tetragonal Ti4Al (space group I4/m) was studied in DFT-PBEsol, where its ρ × λ parallel to the c axis equals 12.66 10⁻¹⁶ Ω m².
tetragonal Zr2Mg (space group I4/mmm) (in the Zr2Cd lattice) was studied in DFT-PBEsol (remark: doubtful), where its ρ × λ parallel to the c axis equals 20.20 10⁻¹⁶ Ω m².
YNiSi (space group P4/nmm) was studied in DFT-r2SCAN, where its ρ × λ parallel to the c axis equals 24.22 10⁻¹⁶ Ω m².
rhombohedral RhCu5 (space group R32) was studied in DFT-r2SCAN, where its ρ × λ parallel to the c axis equals 11.41 10⁻¹⁶ Ω m².
Within DFT-PBEsol, tetragonal SrAl4 (space group I4/mmm) (in the SrMg4 lattice) is found to have a ρ × λ parallel to the c axis of 9.337 10⁻¹⁶ Ω m².
Within DFT-PBEsol, tetragonal HfAgGa2 (space group P4/mmm) (in the NbAgGa2 lattice) is found to have a ρ × λ parallel to the c axis of 9.334 10⁻¹⁶ Ω m².
Within DFT-PBEsol, rhombohedral La2Si2Te (space group R-3m) (in the La2Ge2Te lattice) is found to have a ρ × λ parallel to the c axis of 105.7 10⁻¹⁶ Ω m².
LaAgSi (space group I-4m2) was studied in DFT-PBEsol (remark: doubtful), where its ρ × λ parallel to the c axis equals 47.78 10⁻¹⁶ Ω m².